At the DD-RSH-CAM level, aluminum on the silicon site ($\mathrm{Al_{Si}}$) in β-trisilicon tetranitride (remark: further charges may be stable) shows a transition level above valence band (0/-1) of 1.41 eV and a transition level below conduction band (0/-1) of 5.50 eV. According to r2SCAN with HSE06 band edges, a vacancy on the silicon sublattice ($\mathrm{V_{Si}}$) in Zn$_2$GeSiP$_4$ [I$\bar{4}$] has a transition level above valence band (+2/+1) of 0.31 eV, a transition level below conduction band (+2/+1) of 1.57 eV, a transition level above valence band (+1/0) of 0.48 eV and a transition level below conduction band (+1/0) of 1.41 eV. At the DFT-HSE06 level, a selenium self-interstitial ($\mathrm{Se_{i}}$) in Zn$_4$Se$_3$S [R3m] shows a transition level above valence band (+1/0) of 0.35 eV and a transition level below conduction band (+1/0) of 2.13 eV. According to DFT-r2SCAN, the oxygen–silicon complex ($\mathrm{O_{C}}$–$\mathrm{Si_{C}}$) in 4H-carborundum [P6$_3$mc] has a transition level above valence band (+2/0) of 1.19 eV. At the DD-RSH-CAM level, interstitial H in Ge3SiO8 [P3221] shows a transition level above valence band (+1/-1) of 6.71 eV and a transition level below conduction band (+1/-1) of 2.37 eV. At the DD-RSH-CAM level, nickel on the copper site ($\mathrm{Ni_{Cu}}$) in CdCu$_2$SiS$_4$ [Pmn2$_1$] shows a transition level above valence band (+1/0) of 1.99 eV and a transition level below conduction band (+1/0) of 1.01 eV. According to DFT-HSE06, C on N's site next to Li on Al's site in wurtzite AlN [P63mc] (remark: C_N–Li_Al(+2) has rearranged away from the named sites; C_N–Li_Al can rearrange into a lower defect) has a transition level above valence band (+2/-1) of 1.80 eV and a transition level below conduction band (+2/-1) of 3.80 eV. According to r2SCAN with HSE06 band edges, V vacancy in Sr2V2O7 [C2/m] has a transition level above valence band (-3/-5) of 4.41 eV and a transition level below conduction band (-3/-5) of 0.49 eV. According to DFT-HSE06, Sn vacancy in α-SnSe [Pnma] (remark: further charges may be stable) has a transition level above valence band (+2/0) of 0.09 eV, a transition level below conduction band (+2/0) of 0.95 eV, a transition level above valence band (0/-2) of 0.12 eV and a transition level below conduction band (0/-2) of 0.93 eV. At the DFT-HSE06 level, N on O's site in PKU-5 (Al4B6O15) (site 9b at 0.15 0.12 0.86) (remark: further charges may be stable) shows a transition level above valence band (0/-1) of 3.31 eV and a transition level below conduction band (0/-1) of 4.45 eV. At the DFT-HSE06 level, nitrogen on the oxygen site ($\mathrm{N_{O}}$) in silver zinc phosphate [P2$_1$] (position 2a, x/a = 0.23, y/b = 0.17, z/c = 0.68) (remark: further charges may be stable) shows a transition level above valence band (0/-1) of 2.12 eV and a transition level below conduction band (0/-1) of 1.77 eV. At the r2SCAN+rVV10 with HSE06 band edges level, europium on the cadmium site ($\mathrm{Eu_{Cd}}$) in Cd$_5$TeS$_4$ [I$\bar{4}$m2] (position 2a, x/a = 0, y/b = 0, z/c = 0) shows a transition level above valence band (+1/0) of 0.46 eV and a transition level below conduction band (+1/0) of 0.92 eV. At the r2SCAN+rVV10 with HSE06 band edges level, fluorine on the sulfur site ($\mathrm{F_{S}}$) in SnCdAg$_2$Se$_3$S [Cm] shows a transition level above valence band (+1/-1) of 0.68 eV and a transition level below conduction band (+1/-1) of 0.14 eV. According to DD-RSH-CAM, fluorine on the oxygen site ($\mathrm{F_{O}}$) in silicon(IV) oxide [I$\bar{4}$2d] has a transition level above valence band (+1/0) of 7.81 eV, a transition level below conduction band (+1/0) of 3.45 eV, a transition level above valence band (0/-1) of 8.06 eV and a transition level below conduction band (0/-1) of 3.20 eV. At the DFT-HSE06 level, the nitrogen interstitial ($\mathrm{N_{i}}$) in O$_{60}$Sr$_{20}$Ti$_{20}$ glass (⟨…⟩ over sites) (remark: this method failed its lab check; a learned potential made the glass) shows a transition level above valence band (+1/0) of 2.42 eV, a transition level below conduction band (+1/0) of 2.38 eV, a transition level above valence band (0/-1) of 2.78 eV, a transition level below conduction band (0/-1) of 2.02 eV, a transition level above valence band (-1/-2) of 3.75 eV and a transition level below conduction band (-1/-2) of 1.05 eV. According to r2SCAN+rVV10 with HSE06 band edges, Te on Cd's site in MgCdTe2 [P-4m2] (remark: further charges may be stable) has a transition level above valence band (+2/+1) of 0.27 eV, a transition level below conduction band (+2/+1) of 2.10 eV, a transition level above valence band (+1/0) of 0.68 eV, a transition level below conduction band (+1/0) of 1.68 eV, a transition level above valence band (0/-2) of 1.66 eV and a transition level below conduction band (0/-2) of 0.71 eV. At the r2SCAN with HSE06 band edges level, Se vacancy in La2SiO4Se [Pbcm] (remark: further charges may be stable) shows a transition level above valence band (+2/+1) of 1.88 eV, a transition level below conduction band (+2/+1) of 1.87 eV, a transition level above valence band (+1/0) of 2.54 eV and a transition level below conduction band (+1/0) of 1.21 eV. According to DFT-HSE06, molybdenum on the aluminum site ($\mathrm{Mo_{Al}}$) in O$_{60}$Al$_{40}$ glass (⟨…⟩ over sites) (remark: this method failed its lab check; a learned potential made the glass) has a transition level above valence band (+3/+2) of 0.93 eV, a transition level below conduction band (+3/+2) of 4.53 eV, a transition level above valence band (+2/+1) of 2.35 eV, a transition level below conduction band (+2/+1) of 3.11 eV, a transition level above valence band (+1/0) of 3.28 eV and a transition level below conduction band (+1/0) of 2.18 eV. According to DFT-HSE06, strontium on the lanthanum site ($\mathrm{Sr_{La}}$) in A-type lanthanum sesquioxide has a transition level above valence band (0/-1) of 0.49 eV and a transition level below conduction band (0/-1) of 4.81 eV. At the r2SCAN+rVV10 with HSE06 band edges level, Co on Hf's site in CsAgHfTe3 [P21/m] (remark: further charges may be stable) shows a transition level above valence band (0/-1) of 0.21 eV, a transition level below conduction band (0/-1) of 0.56 eV, a transition level above valence band (-1/-2) of 0.53 eV and a transition level below conduction band (-1/-2) of 0.24 eV. At the r2SCAN with HSE06 band edges level, a vacancy on the silver sublattice ($\mathrm{V_{Ag}}$) in Ag$_4$Rb$_2$S$_3$ [C2/m] (Wyckoff site 4i, x = 0.49, y = 0, z = 0.63) shows a transition level above valence band (0/-1) of 0.03 eV and a transition level below conduction band (0/-1) of 0.91 eV. According to DFT-HSE06, Cu on Ga's site in CuGaSeS [I212121] has a transition level above valence band (-1/-2) of 0.94 eV and a transition level below conduction band (-1/-2) of 0.80 eV. According to DD-RSH-CAM, Se vacancy in MgZnSe2 [Pmn21] (site 2a at 0 0.43 0.13) has a transition level above valence band (+2/0) of 2.12 eV, a transition level below conduction band (+2/0) of 1.70 eV, a transition level above valence band (0/-1) of 3.49 eV, a transition level below conduction band (0/-1) of 0.33 eV, a transition level above valence band (-1/-2) of 3.75 eV and a transition level below conduction band (-1/-2) of 0.06 eV. According to DD-RSH-CAM, lithium on the mercury site ($\mathrm{Li_{Hg}}$) in Hg$_2$SrO$_2$Cl$_2$ [P2$_1$/c] (4e site (0.4, 0.67, 0.37)) has a transition level above valence band (0/-1) of 2.25 eV and a transition level below conduction band (0/-1) of 2.02 eV. According to DFT-HSE06, fluorine on the sulfur site ($\mathrm{F_{S}}$) in AlCu$_2$BS$_4$ [I$\bar{4}$] (remark: further charges may be stable) has a transition level above valence band (+1/-1) of 2.04 eV and a transition level below conduction band (+1/-1) of 0.96 eV. At the DFT-HSE06 level, a selenium self-interstitial ($\mathrm{Se_{i}}$) in Ba$_4$SeS$_3$ [Cmmm] (remark: further charges may be stable) shows a transition level above valence band (+2/0) of 0.67 eV and a transition level below conduction band (+2/0) of 2.33 eV. At the r2SCAN with HSE06 band edges level, nickel on the niobium site ($\mathrm{Ni_{Nb}}$) in indium orthoniobate [C2/m] (remark: further charges may be stable) shows a transition level above valence band (+3/+2) of 0.33 eV, a transition level below conduction band (+3/+2) of 4.73 eV, a transition level above valence band (-1/-2) of 2.16 eV and a transition level below conduction band (-1/-2) of 2.89 eV. At the PBE0 level, a vacancy of Ca next to interstitial H in CaF2 [Fm-3m] (remark: the host may rearrange around v_Ca–H_i(+1)) shows a transition level above valence band (+1/0) of 1.56 eV. According to DD-RSH-CAM, silicon on the phosphorus site ($\mathrm{Si_{P}}$) in beta-cadmium diphosphide [P4$_3$2$_1$2] (8b position, fractional coordinates 0.19, 0.71, 0.43) has a transition level above valence band (+1/0) of 0.28 eV, a transition level below conduction band (+1/0) of 1.92 eV, a transition level above valence band (0/-1) of 0.82 eV and a transition level below conduction band (0/-1) of 1.38 eV. At the r2SCAN with HSE06 band edges level, a germanium-on-nitrogen antisite ($\mathrm{Ge_{N}}$) in gamma-trigermanium tetranitride [Fd$\bar{3}$m] shows a transition level above valence band (+3/+1) of 1.92 eV, a transition level below conduction band (+3/+1) of 1.52 eV, a transition level above valence band (+1/0) of 2.10 eV, a transition level below conduction band (+1/0) of 1.34 eV, a transition level above valence band (0/-1) of 2.53 eV and a transition level below conduction band (0/-1) of 0.91 eV. According to r2SCAN+rVV10 with HSE06 band edges, N on S's site in beta-GaS [P63/mmc] has a transition level above valence band (0/-1) of 0.62 eV and a transition level below conduction band (0/-1) of 1.71 eV. At the DFT-HSE06 level, a gallium-on-cadmium antisite ($\mathrm{Ga_{Cd}}$) in wurtz-stannite GaCd$_2$AgS$_4$ (remark: further charges may be stable) shows a transition level above valence band (+1/0) of 2.19 eV and a transition level below conduction band (+1/0) of 0.03 eV.